Calculated properties

HSE06 hybrid DFT run on Mg3ZrPt2 in Pmc21, no. 26, V_Mg[0] defect (next to 8 Mg, 5 Pt and 2 Zr), 24-atom host supercell, chemical potentials taken from the elemental phases (remark: doubtful: it includes the strain energy of another functional's geometry) finished: defect formation enthalpy ΔHf = 2.10 eV
r2SCAN meta-GGA run on Mg3RhPd2Ga3 in P-62m, no. 189 finished: spectral extent of optical hyperbolicity = 0.00 eV, average imaginary part of the interband relative permittivity (800–2500 nm) = 37
r2SCAN+rVV10 run on Nd2Te3 in Pnma, no. 62 finished: effective mass of electrons = 0.39 m_e
DFT (PBEsol) run on Ag2ZnSiO4 in Pc, no. 7, (001)-plane biaxial strain: +1.5% (remark: without LO-TO splitting) finished: top zone-centre optical mode = 893 1/cm
MACE-MPA-0 (machine-learned potential) run on In3BN3P in P3m1, +2% biaxial strain in the (11-20) plane (remark: without LO-TO splitting) finished: top zone-centre optical mode = 734 1/cm
r2SCAN+rVV10 run on GdTmAg2Te4 in Cmm2, no. 35 finished: electron DOS mass mde = 1.1 m_e, CB effective density of states at 300 K = 2.8e+19 cm⁻³, energy offset of the next same-spin conduction band = 0.06 eV, hole effective mass = 0.43 m_e, hole density-of-states effective mass = 0.42 m_e, valence-band effective DOS at 300 K = 6.9e+18 cm⁻³
r2SCAN meta-GGA run on LaAgSbO in P4/nmm, no. 129 finished: ratio of absorption cross-section to particle volume for a small sphere suspended in water at wavelengths of 400 to 700 nm = 6.0 μm²/μm³, ratio of absorption cross-section to particle volume for a small sphere suspended in water at wavelengths of 700 to 1350 nm = 19 μm²/μm³
HSE06 hybrid DFT run on Y4InZn in P4/mmm, no. 123 finished: calculated band gap Eg = 0.00 eV
r2SCAN meta-GGA run on Bi2AuO5 in P4/ncc, no. 130 finished: Bi-site Vzz = -8.68 ×10²¹ V/m², magnitude of the Bi quadrupole coupling constant = 88.6 MHz, position of the highest-frequency peak in the bismuth NQR spectrum = 14.4 MHz
r2SCAN meta-GGA run on LaAuZnP2 in P3m1, no. 156 finished: zinc 3d band centre (filled states only, valence band top at zero) = -8.13 eV, 3p orbital population per P atom (occupied states) = 4.1, phosphorus 3p band centre (filled states only, valence band top at zero) = -3.74 eV
r2SCAN with HSE06's shift run on a-(HfO2)0.458(Al2O3)0.205(SiO2)0.337 (remark: a learned potential made the glass) finished: calculated Tauc gap = 5.992 eV, refractive index n at λ = 633 nm = 1.779
PBEsol+D3(BJ) run on Al3Ge in Pm-3m, no. 221 finished: minimum optical phonon frequency ω_min at the Γ point (imaginary modes negative) = 101.8 1/cm
r2SCAN+rVV10 run on MnSnSe4 in P2/m, no. 10 (remark: metallic, and in good metals electrons carry most of the heat) finished: K/μ = 1.84, longitudinal sound velocity = 3.19 km s⁻¹, transverse wave speed cT = 1.79 km s⁻¹, average speed of sound = 1.99 km s⁻¹, ΘD = 206 K, κ_min = 0.45 W/mK
r2SCAN meta-GGA run on TiNb10 in C2/m, no. 12 finished: ε″ (interband, 0.5 eV) = 105, ε″ (interband, 0.75 eV) = 29, ε″ (interband, 1 eV) = 18, ε″ (interband, 1.25 eV) = 17, ε″ (interband, 1.5 eV) = 15, ε″ (interband, 2 eV) = 16
r2SCAN+U run on Rb4TlNi3F12 in Im-3m finished: mean net atomic charge of Rb from Bader analysis = 0.90 e, mean net atomic charge of Tl from Bader analysis = 1.39 e, mean net atomic charge of Ni from Bader analysis = 1.49 e, mean net atomic charge of F from Bader analysis = -0.79 e
r2SCAN meta-GGA run on YHf4Zn5 in P4/mmm, no. 123 finished: 4d orbital population per Y atom (occupied states) = 2.6, occupied Y 4d band center relative to the Fermi level = -1.80 eV, 5d orbital population per Hf atom (occupied states) = 3.6, occupied Hf 5d band center relative to the Fermi level = -1.95 eV, 3d orbital population per Zn atom (occupied states) = 9.9, occupied Zn 3d band center relative to the Fermi level = -7.37 eV
r2SCAN meta-GGA run on α-Bi2Mo3O12 finished: elastic constant C44 = 25.1 GPa, elastic constant C55 = 15.4 GPa, elastic constant C66 = 34.3 GPa, elastic constant C15 = 5.9 GPa, elastic constant C25 = -4.0 GPa, elastic constant C35 = -4.9 GPa
r2SCAN+rVV10 shifted to the HSE06 gap run on C8H18N4O5 in C2, no. 5 finished: photon energy at which the direct absorption coefficient reaches 1 μm⁻¹ = 5.35 eV, calculated onset energy in excess of the band gap Eg = 0.15 eV, photon energy at which the direct absorption coefficient reaches 10 μm⁻¹ = 5.56 eV, optical absorption coefficient for vertical transitions at a wavelength of 589 nm = 0.00 per μm, theoretical maximum power conversion efficiency of a 0.5 μm thick solar cell from direct absorption = 0.0 %
r2SCAN+D3(BJ) run on Hf3Zr2S6Se4 in P3m1, at 0.5 GPa finished: minimum optical phonon frequency ω_min at the Γ point (imaginary modes negative) = 14.16 1/cm
r2SCAN meta-GGA run on La3Cu3Sb4 in I-43d, no. 220 finished: temperature derivative of the energy gap at 300 K = -0.22 meV/K, zero-point renormalisation (ZPR) of Eg = -29 meV, ΔEg at 300 K relative to the static-lattice gap = -80 meV, ΔEg (0 K → 300 K) = -51 meV, isotropic average of the electronic dielectric tensor = 21.70
r2SCAN + SOC run on antiperovskite Mn3SnN in Pm-3m finished: magnetic anisotropy energy density = -0.96 MJ/m³, magneto-crystalline anisotropy energy E_MCA = -0.14 meV per magnetic atom
r2SCAN meta-GGA run on BaPdWO6 in P312, no. 149 (remark: signs depend on the cell's orientation) finished: d22 (SHG) = 3.50 pm/V
r2SCAN+U run on Ca2YMoO6 in P21/c, no. 14 finished: modulus of rigidity = 73.5 GPa, tensile modulus = 189 GPa, Poisson coefficient = 0.29, crystallographic density Dx = 4.63 g/cm3, bulk modulus (K) = 149 GPa, universal anisotropy factor AU = 0.17
r2SCAN meta-GGA run on Y6Zn23P in Fm-3m, no. 225 finished: electronic DOS at the Fermi energy = 0.32 per eV per atom